First-principles data

Crystal, Space group, Method, Result
AlIn2N3, Immm, PBEsol, volume of the unit cell 134.7 Å³; number of atoms in the cell 12
In2Ti3Hf2, C2/m, r2SCAN, volume of the unit cell 279.9 Å³; number of formula units Z 2
Pd3SrSb2, C2/m, r2SCAN, volume of the unit cell 777.6 Å³; number of formula units Z 6; volume per atom 21.60 Å³
Al9NiRu2Ti4, P4mm, HSE06, volume of the unit cell (Z = 1) 235.2 Å³
NaInO2, R-3m, r2SCAN, "volume of the unit cell (hexagonal axes, Z = 3) 148.4 Å³; volume per atom 12.37 Å³"
antifluorite Mg2Ge, -, r²SCAN+rVV10, volume of the unit cell 254.9 Å³; number of formula units Z 4
InYS2, R-3m, r2SCAN, volume of the unit cell (hexagonal axes) 309.1 Å³; number of formula units Z 3; volume per atom 25.76 Å³
MoP, Pnma, HSE06, volume of the unit cell (Z = 4) 113.5 Å³
Ni5Co, F-43m, r2SCAN, volume of the unit cell (Z = 4) 266.4 Å³
PtFeCaSi2, I-4m2, PBEsol, volume of the unit cell 158.1 Å³; number of formula units Z 2
PbSb2O6, P-31m, PBEsol, volume of the unit cell 132.2 Å³; number of formula units Z 1
WV3, P4/mmm, HISS+SOC, volume of the unit cell 54.92 Å³; number of atoms in the cell 4
2H-AlP, -, PBE, volume of the unit cell 83.49 Å³; number of atoms in the cell 4; volume per atom 20.87 Å³
KH5P2O8, P2_1/c, r2SCAN, volume of the unit cell (64 atoms) 729.6 Å³
ZnCdS2, P-4m2, r2SCAN, volume of the unit cell 89.24 Å³; number of formula units Z 1
chalcopyrite CdSiAs2, -, r2SCAN, volume of the unit cell (16 atoms) 383.5 Å³
Pd3PtLa4, Pmm2, PBEsol, volume of the unit cell (8 atoms) 195.7 Å³
Bi2Mg2Ba, P-3m1, PET-OMat-S (machine-learned potential), volume of the unit cell 175.8 Å³; number of atoms in the cell 5
SrLi2SiS4, I-42m, PBE, volume of the unit cell (16 atoms) 331.8 Å³
Rb2WBr6, Fm-3m, PBEsol, volume of the unit cell 1127 Å³; number of formula units Z 4
D019 SnNi3, -, SevenNet-l3i5 (machine-learned potential), volume of the unit cell (8 atoms) 103.4 Å³
VCsCl6, F-43m, r2SCAN, volume of the unit cell (Z = 4) 1055 Å³; volume per atom 32.97 Å³
GaLiO2, P4/mmm, PBEsol+D3(BJ), volume of the unit cell (Z = 1) 33.09 Å³; volume per atom 8.273 Å³
ZnSc2S, Cmcm, PET-OMat-S (machine-learned potential), volume of the unit cell 299.6 Å³; number of formula units Z 4; volume per atom 18.73 Å³